Computed values

FeMnGe (P-3m1, trigonal), absolute temperature 300 K by r2SCAN meta-GGA => third-order force as a percentage of the second-order force for classical thermal displacements 18, percent of heat-carrying phonon scattering due to four-phonon processes 12, percent of lattice heat conduction due to interband phonon tunneling 9
ordered NbAs0.375P0.625 (Amm2, orthorhombic), O_{P} (site 4 of 4), site fraction 1/10 by HSE06 hybrid DFT => calculated gap between the highest occupied and lowest unoccupied levels 0.000 eV
KC6OF5·2H2O (C2/c, monoclinic) by r²SCAN+rVV10 => hull distance 336 meV/atom, cohesive energy 4.72 eV/atom, crystal density 2.06 g/cm^3
InMnSrP (P4/nmm, tetragonal) by HSE06 hybrid DFT => V/N 25.8 Å^3/atom
IrRhRuV (Pmmm, orthorhombic) by r2SCAN meta-GGA => ωp 6.09 eV, root mean square (RMS) electron velocity on the Fermi surface 5.05 ×10⁵ m/s, bulk resistivity × electron mean free path 7.29 ×10⁻¹⁶ Ω m², minimum unscreened plasma frequency 5.74 eV, ωp,max 6.56 eV, ρλ product along the best axis 6.62 ×10⁻¹⁶ Ω m²
SnZrTe (P4/nmm, tetragonal) by r²SCAN+rVV10 => crystal density 7.71 g/cm^3, E_hull (compound itself excluded from the hull) -51 meV/atom, cohesive energy 4.81 eV/atom, D(EF) 0.22 per eV per atom [measured: density 7.826 g/cm³ (tetragonal, calculated from X-ray cell)]
LaRuGa3 (Pm-3m) by r2SCAN meta-GGA => average net Bader charge per La atom 1.40 e, average net Bader charge per Ru atom -0.83 e, average net Bader charge per Ga atom -0.19 e
Zn6Fe (Fm-3m, cubic), AFM, alternating (111) planes by DFT (PBEsol) => mean density of states in a window of roughly ±0.4 eV centred on EF 0.420 states/eV per atom, largest atomic spin magnetic moment 0.920 μ_B, energy difference E − E(FM start) 53.80 meV per Fe atom
Lu2TaNbSe8 (P2) by HSE06 hybrid DFT => highest Γ-point phonon frequency of the simulation cell 285.7 1/cm
Na (Im-3m) by r2SCAN meta-GGA => color coordinate L* 98, a* value 0.00, b* value 1, CIELAB chroma C* 1
Sn3Cu4Sr2Ge (P-4m2, tetragonal) by r2SCAN meta-GGA => bare intraband plasma frequency ħω_p 5.44 eV, smallest eigenvalue of the unscreened plasma frequency tensor 4.25 eV, lowest bulk plasmon energy 12.61 eV, −ε′/ε″ (633 nm) 0.92, solar-weighted absorptance of an optically thick sample 35 %, T_vis of a 10 nm film 50 %
Au3Ag8Pd (P2/m, monoclinic) by r2SCAN meta-GGA => color coordinate L* 89, a* value -2, b* value 16, CIELAB chroma C* 16
GaIn3As3Sb (Pmm2, orthorhombic) by MACE-MPA-0 (machine-learned potential) => lowest ω_opt(Γ) (< 0 if imaginary) 41.26 1/cm
SnBaK4Se2Te2 (Pm, monoclinic) by r2SCAN meta-GGA => static relative permittivity 9.2
SnIn3AgAu (Pmm2, orthorhombic) by PET-MAD-S 1.6 (machine-learned potential) (remark: without LO-TO splitting) => maximum zone-center phonon frequency (no LO-TO splitting) 142 1/cm
HfSnSi2O8 (Cmm2, orthorhombic) by PET-MAD-S 1.6 (machine-learned potential) => V/N 9.9 Å^3/atom